Calculated properties

SrYMgIn (space group F-43m) was studied in r²SCAN, where its electrons per atom (filled shells, Y 4d) equals 2.2, its band centre from the Fermi level (filled shells, Y 4d) equals -1.49 eV, its electrons per atom (filled shells, In 5s) equals 1.4, its band centre from the Fermi level (filled shells, In 5s) equals -5.53 eV, its electrons per atom (filled shells, In 5p) equals 3.2 and its band centre from the Fermi level (filled shells, In 5p) equals -1.60 eV.

Within r²SCAN, Mg₃AlSb₃ (space group Pnma, orthorhombic) is found to have a mean Bader charge (Mg) of 1.59 e, a mean Bader charge (Al) of 1.66 e and a mean Bader charge (Sb) of -2.14 e.